Calculated properties

[r2SCAN+rVV10] amorphous Ta67Hf33 oxide (remark: a learned potential made the glass): specific heat capacity in the harmonic approximation at 500 K = 0.337 J/(g K), specific heat capacity in the harmonic approximation at 600 K = 0.349 J/(g K)
[r2SCAN+rVV10] amorphous hafnium yttrium oxide (Y/(Hf+Y) = 0.27) (remark: a learned potential made the glass): specific heat capacity in the harmonic approximation at 100 K = 0.128 J/(g K), specific heat capacity in the harmonic approximation at 150 K = 0.190 J/(g K), specific heat capacity in the harmonic approximation at 200 K = 0.238 J/(g K), specific heat capacity in the harmonic approximation at 250 K = 0.274 J/(g K), specific heat capacity in the harmonic approximation at 300 K = 0.299 J/(g K), specific heat capacity in the harmonic approximation at 400 K = 0.331 J/(g K)
[r2SCAN+rVV10] amorphous Se-S-Ge (30 at.% S and 13 at.% Ge, balance Se) (remark: a learned potential made the glass): specific heat capacity in the harmonic approximation at 500 K = 0.378 J/(g K), specific heat capacity in the harmonic approximation at 600 K = 0.381 J/(g K)
[r²SCAN] amorphous Fe-Si-B-W (15 at.% Si, 11 at.% B and 5 at.% W, balance Fe) (remark: a learned potential made the glass): specific heat capacity in the harmonic approximation at 500 K = 0.442 J/(g K), specific heat capacity in the harmonic approximation at 600 K = 0.449 J/(g K)